First-principles data

1. MgNi2In2 (P-3m1): r2SCAN meta-GGA absorption cross section per unit volume of a small sphere in water from 400 to 700 nm 16 μm²/μm³, absorption cross section per unit volume of a small sphere in water from 700 to 1350 nm 9.4 μm²/μm³